Computed values

1. CdZn3Se2Te2 in Pm, No. 6: BEEF-vdW formation energy -0.6 eV/atom
2. BaNiSn2 in Cmmm, No. 65: r2SCAN real part of the dielectric function at 633 nm -0.81, imaginary part of the dielectric function at 633 nm 12
3. Sr2Au4GeSi3 in P-4m2, No. 115: r2SCAN rigidity modulus 30.9 GPa, Young's modulus E 83.2 GPa, lateral contraction ratio ν 0.35, density 9.13 g/cm^3, bulk modulus under hydrostatic loading 90.0 GPa, Ranganathan–Ostoja-Starzewski anisotropy index 0.08
4. Rb3GaBi2 in Ibam: HSE06 calculated minimum direct energy gap 0.48 eV, calculated band gap including spin-orbit coupling 0.00 eV
5. Sr3Mg2In7 in R-3m, No. 166: r2SCAN λ_dip (reflectance) 570 nm, reflectance at the dip 63 %
6. Pt2SiSn in Fdd2, No. 43: SOGGA cell volume per atom 17 A^3/atom
7. ilmenite nickel titanate in R-3, No. 148: r2SCAN+U rigidity modulus 92 GPa, Young's modulus E 240 GPa
8. Tl2ThTe3 in C2/m: r2SCAN's bands fitted to HSE06's (with spin-orbit coupling) energy gap E_g of the band structure used, at the HSE06+SOC level 1.60 eV
9. silver gallium telluride in Pna21, No. 33, temperature: 300: r2SCAN max. principal κ_L (300 K, BTE, r2SCAN) 1.63 W/(m·K), r2SCAN-BTE orientationally averaged lattice thermal conductivity at 300 K in the isotopically pure limit 1.48 W/(m·K), four-phonon scattering fraction for heat-carrying modes at 300 K from the Boltzmann transport equation with r2SCAN 22.1 %, phonon mean free path at 50% cumulative lattice thermal conductivity at 300 K (BTE, r2SCAN) 92.3 nm, lattice thermal conductivity along the a axis at 300 K from the Boltzmann transport equation with r2SCAN 1.31 W/(m·K), lattice thermal cond. κ_latt ∥ b (T = 300 K, r2SCAN, Boltzmann eq.) 1.46 W/(m·K); vs lab value: AgGaTe2 (chalcopyrite, I-42d): thermal conductivity 1 W/(m K) (300 K)
10. GdAuF6 in R-3, No. 148: PBEsol shear modulus (VRH average) 11.16 GPa, Young's modulus (Voigt–Reuss–Hill average) 21.61 GPa, elastic constant C11 20.08 GPa, elastic constant C12 -9.92 GPa, elastic constant C13 7.43 GPa, elastic constant C33 28.80 GPa
11. NaBiZnTe3 in P21/m, No. 11: r2SCAN+rVV10 cell volume per atom 32 A^3/atom
12. SrSiN2 in P21/c, No. 14: r2SCAN √⟨u²⟩ per Cartesian component for Sr at 0 K 0.042 angstrom, √⟨u²⟩ per Cartesian component for Si at 0 K 0.041 angstrom, √⟨u²⟩ per Cartesian component for N at 0 K 0.057 angstrom
13. beta-gallium oxide, H_i center, optimal growth conditions for forming the defect: r2SCAN with HSE06 band edges formation energy in the +1 charge state with the Fermi level at the valence band maximum -2.18 eV, formation energy in the 0 charge state with the Fermi level at the valence band maximum 1.97 eV, formation energy in the -1 charge state with the Fermi level at the valence band maximum 6.41 eV
14. orthorhombic Gd3NbO7(100) covered by ferroelectric orthorhombic ZrO2(110), fit 2: r2SCAN+rVV10 W_sep 2.48 J/m², smallest cross-interface atomic separation 1.93 angstrom, potential step due to the interface dipole 1.48 eV
15. LuV2O6 in P-1, No. 2: r2SCAN+U and HSE06 ε_inf 4.87, ε_ion 12.6, real part of the refractive index 2.21, optical anisotropy Δn 0.217, normal-incidence reflectivity from ε_∞ 0.142, α_e 14.1 Å³ per formula unit
16. silver aluminum selenide in P-4m2, No. 115, +3% biaxial strain parallel to (001), zero out-of-plane strain: r2SCAN+D3(BJ) strain energy per atom 16.34 meV atom⁻¹, mean in-plane stress (negative in compression) 3.450 GPa